GW (G₀W₀@r2SCAN) run on Ca₂Al₂O₅ [Fmmm] finished: theoretical energy gap = 6.29 eV